Calculated properties

Task: estimate the r²SCAN+rVV10 result for hexagonal molybdenum(IV) telluride.
Answer: valence-band separation Ev1 − Ev2 0.04 eV

Task: estimate the r2SCAN result for CdTlRbF₄ in I4mm, No. 107.
Answer: valence-band separation Ev1 − Ev2 0.58 eV

Task: estimate the r²SCAN+rVV10 result for ordered NaGa₀.₅Al₀.₅Te₂ in I4̄, No. 82.
Answer: valence-band separation Ev1 − Ev2 0.48 eV

Q: What does r2SCAN give for TcMg₂NaN₄ in Pmn2₁, No. 31?
A: The valence-band separation Ev1 − Ev2 is 0.00 eV.